Computed values

When Hg4Sn4PNAs6 in P1 is calculated with GGA-PBEsol, the unit cell volume is 414.5 Å³ and the number of formula units Z is 1. We ran GGA-PBEsol on ScBiSe3 in P21/m and found that its unit cell volume (10 atoms) is 270.4 Å³. We ran GGA-PBEsol on Cs2Pb2I2Cl3Br in Amm2 and found that its unit cell volume is 774.5 Å³, its number of atoms in the cell is 20 and its volume per atom is 38.73 Å³. When C7H7BrN2S in P-1 is calculated with r2SCAN+rVV10, the unit cell volume (36 atoms) is 414.4 Å³ and the volume per atom is 11.51 Å³. When BaRh2In5 in Immm is calculated with r²SCAN, the unit cell volume (Z = 2) is 386.9 Å³ and the volume per atom is 24.18 Å³. When PbSrHfTiO6 in F-43m is calculated with GGA-PBEsol, the unit cell volume (40 atoms) is 517.0 Å³ and the volume per atom is 12.92 Å³. When SiIn in P63mc is calculated with GGA-PBE, the unit cell volume is 109.7 Å³ and the number of formula units Z is 2. When LaSn in P21/m is calculated with HISS, the unit cell volume is 127.6 Å³ and the number of formula units Z is 2.